Formula; Symmetry; Theory; Sunlight absorbed by an opaque piece [%]; Daylight through a 10 nm film [%]; Width of hyperbolic range [eV]; Mean interband ε2 from 800 to 2500 nm
orthorhombic Y4Ge2C; Cmce; r2SCAN meta-GGA; 56; 30; 0.00; 18
monoclinic CuSnO(AsO4); C2/c; r2SCAN meta-GGA; 87; 87; 0.00; 2.7
tetragonal Tl2AgCuSe4; I-4; r²SCAN+rVV10; 65; 52; 0.00; 12
AuAsO3; C2/m; r2SCAN meta-GGA; 84; 91; 0.00; 0.73
monoclinic K2InAs2; C2/m; r²SCAN+rVV10; 71; 48; 0.12; 1.6